DFT results

DFT-HSE06 predicts that a hafnium vacancy paired with a tin substitutional on hafnium in baddeleyite-type HfO₂ (remark: the host may rearrange around Sn_Hf–v_Hf(-2); Sn_Hf–v_Hf(-4) may not be converged; Sn_Hf–v_Hf can rearrange into a lower defect) has an ε(2-/4-) − Ev of 2.16 eV and an Ec − ε(2-/4-) of 3.52 eV. DFT-r2SCAN predicts that tetragonal CaMg₂Pd₉ [P4/mmm] has a ΔHf of -0.5 eV atom⁻¹. DFT-HSE06 predicts that orthorhombic ZnInAsSe [Pmn2₁] has a calculated band gap of 1.0 eV. DFT-HSE06 gives tetragonal ordered PbZr₀.₂₅Ti₀.₇₅O₃ [I4mm] a density of 7.54 g/cm3 and an energy relative to competing phases of 23 meV atom⁻¹. r2SCAN with HSE06 band edges gives an oxygen vacancy in rhombohedral Lu₆WO₁₂ [R3̄] (18f site, fractional coordinates 0.03, 0.22, 0.4) (remark: further charges may be stable) an emission FWHM at room temperature for hole capture in charge state +1 of 0.67 eV. DFT-r2SCAN predicts that tetragonal ZrZnAl₂ [P4/mmm] has a hyperbolic spectral bandwidth Δ(ħω) of 0.00 eV and an average imaginary part of the interband relative permittivity (800–2500 nm) of 11. GW (G₀W₀@PBEsol) gives rocksalt RbF [Fm3̄m] (uniaxial strain ∥ [110]: +2%, transverse dimensions constant) a calculated direct band gap of 9.064 eV. In experiments on unstrained RbF (rock salt, Fm-3m), the band gap is 10.3 eV (mostly low-temperature values). r2SCAN+rVV10 and r2SCAN gives orthorhombic MgBeTe₂ [Pmn2₁] an elastic modulus c11 of 79.1 GPa, an elastic modulus c12 of 21.6 GPa, an elastic modulus c13 of 32.1 GPa, an elastic modulus c22 of 89.3 GPa, an elastic modulus c23 of 42.8 GPa and an elastic modulus c33 of 68.3 GPa. r2SCAN+U predicts that triclinic Fe₇O₄(PO₄)₄ [P1̄] has a Fe 3d orbital occupancy per atom of 5.7, a mean energy of the filled iron 3d states measured from the valence band edge of -6.05 eV, a P 3p orbital occupancy per atom of 1.0, a mean energy of the filled phosphorus 3p states measured from the valence band edge of -6.54 eV, an O 2p orbital occupancy per atom of 5.1 and a mean energy of the filled oxygen 2p states measured from the valence band edge of -4.05 eV. vdW-DF2 gives orthorhombic SrPd₃B [Imma] a ΔHf of -0.6 eV atom⁻¹. DFT-r2SCAN predicts that monoclinic Hf₂NiGe [P2₁/m] has an elastic modulus c44 of 114 GPa, an elastic modulus c55 of 77.0 GPa, an elastic modulus c66 of 102 GPa, an elastic modulus c15 of -9.9 GPa, an elastic modulus c25 of 9.0 GPa and an elastic modulus c35 of -18.1 GPa. r2SCAN+rVV10 gives amorphous silicon magnesium oxide (Si₀.₅₇Mg₀.₄₃O₁.₅₇) (remark: a learned potential made the glass) a ⟨Z*⟩ of Mg of 2.02 e, a ⟨Z*⟩ of O of -1.68 e and a ⟨Z*⟩ of Si of 3.11 e.